First-principles data

PbCdBr4 (space group P212121) | r²SCAN+rVV10 | total magnetic moment 0.00 μB per formula unit
NaSrP3O9 (space group P-1) | r²SCAN+rVV10 | total magnetic moment 0.00 μB per formula unit
CdMn2Te3 (space group P-3m1) | HSEsol | total magnetic moment 0.00 μB per formula unit
YPd2Ga3 (space group P6/mmm) | DFT-r2SCAN | total magnetic moment 0.00 μB per formula unit
Co2Ni3Cu2 (space group Cm) | DFT-HSE06 (remark: another spin order may be lower) | total magnetic moment 6.65 μB per formula unit
Sr4Mg20Ge15 (space group P4/m) | DFT-r2SCAN | total magnetic moment 0.00 μB per formula unit
Cs2BaCu2F7 (space group I4/mmm) | r²SCAN+U | total magnetic moment 0.00 μB per formula unit
MnFeSSe (space group Pmm2) | vdW-DF-cx (remark: another spin order may be lower) | total magnetic moment 1.54 μB per formula unit
Mg3Hf2In3 (space group P4/mmm) | DFT-r2SCAN | total magnetic moment 0.00 μB per formula unit
CrV2O5 (space group Cc) | r²SCAN+U | total magnetic moment 6.0 μB per formula unit
Mg8CrIr7F48 (space group R-3) | DFT-HSE06 (remark: the magnetic order is undecided) | total magnetic moment 5.00 μB per formula unit
MnPdTe2 (space group R3m) | r²SCAN+rVV10 | total magnetic moment 3.75 μB per formula unit